First-principles data

tetragonal Cd2OSe in I-42d | HSE06 hybrid DFT | theoretical smallest direct band-gap energy Eg,dir: 0.84 eV | theoretical E_gap with SO coupling: 0.81 eV | theoretical density: 6.14 g/cm^3 | ΔE vs. competing phases: 63 meV per atom
Sr2LaWO6 in P-1 | r2SCAN+U | formation energy relative to the convex hull: 84 meV per atom | theoretical density: 6.57 g/cm^3
monoclinic Tl2NiGeO6 in C2/m | r2SCAN+U | formation energy relative to the convex hull: 53 meV per atom | theoretical density: 9.45 g/cm^3 | E_form (SOC): -1.209 eV per atom
tetragonal SrAm2Se4 in I-42d | r2SCAN+rVV10 | N(EF): 0.71 per eV per atom